Simulation summary

[DFT (r2SCAN)] PbPtTe (space group Pca21, orthorhombic): unit cell volume (Z = 4) = 296.3 Å³
[PET-OMAD-S (machine-learned potential)] ScRhSi3 (space group Cmmm): unit cell volume = 323.4 Å³, number of atoms in the cell = 20, volume per atom = 16.17 Å³
[PET-OMat-S (machine-learned potential)] Hg3Zn3Se2S2Te2 (space group Cm, monoclinic): unit cell volume (Z = 2) = 667.0 Å³
[DFT (LDA)] NaAgS (space group P63/mmc, hexagonal): unit cell volume (6 atoms) = 113.1 Å³
[TM] CrFe4 (space group I4/mmm, tetragonal) (remark: doubtful): unit cell volume (Z = 2) = 111.4 Å³
[r²SCAN+rVV10] ZnGaSnSb3 (space group C222): unit cell volume = 724.3 Å³, number of formula units Z = 4, volume per atom = 30.18 Å³
[PET-MAD-S 1.6 (machine-learned potential)] InAl4As2Sb3 (space group Cm, monoclinic): unit cell volume = 555.3 Å³, number of atoms in the cell = 20
[DFT (r2SCAN)] Li3IrAl2 (space group P-3m1, trigonal): unit cell volume (Z = 1) = 86.58 Å³
[vdW-DF-cx] Tl2SbF5 (space group I4mm, tetragonal): unit cell volume = 320.8 Å³, number of atoms in the cell = 16
[DFT (r2SCAN)] Mg2PN3 (space group Cmce, orthorhombic): unit cell volume = 483.4 Å³, number of atoms in the cell = 48
[MACE-MPA-0 (machine-learned potential)] Ba2Ti2PN3 (space group Imma, orthorhombic): unit cell volume (32 atoms) = 593.8 Å³, volume per atom = 18.56 Å³
[PBEsol+U] HfTiO4 (space group I-4m2): unit cell volume (12 atoms) = 153.9 Å³